- NaCaSnCl3F2 (Cm, #8): r²SCAN volumetric mass density 2.65 g/cm³, signed distance to the hull of all other phases (positive above) 151 meV atom⁻¹, cohesive energy E_c 3.91 eV per atom
- NiPt (R-3m): r²SCAN volumetric mass density 15.74 g/cm³, signed distance to the hull of all other phases (positive above) 20 meV atom⁻¹, cohesive energy E_c 5.28 eV per atom, N(E_F) 0.61 per eV per atom
- GeAs4Se8 (F-43m, #216): r2SCAN+rVV10 volumetric mass density 5.05 g/cm³, signed distance to the hull of all other phases (positive above) 47 meV atom⁻¹, cohesive energy E_c 3.04 eV per atom
- amorphous Co62B26Si12: r²SCAN (remark: a learned potential made the glass) specific mass 7.56 g/cm³
- Cs2OsO2Cl4 (I4/mmm): r2SCAN+rVV10 volumetric mass density 4.24 g/cm³
- lithium chromium oxide (Li4CrO4) (Cmcm, #63): r2SCAN+U volumetric mass density 2.76 g/cm³, signed distance to the hull of all other phases (positive above) 17 meV atom⁻¹
- strontium magnesium oxide (SrMg2O3) (Pmmn, #59): r²SCAN volumetric mass density 4.03 g/cm³, signed distance to the hull of all other phases (positive above) 69 meV atom⁻¹, cohesive energy E_c 5.19 eV per atom
- Sc2Ti2N3 (R-3m): LDA volumetric mass density 4.80 g/cm³, signed distance to the hull of all other phases (positive above) 50 meV atom⁻¹, N(E_F) 0.58 per eV per atom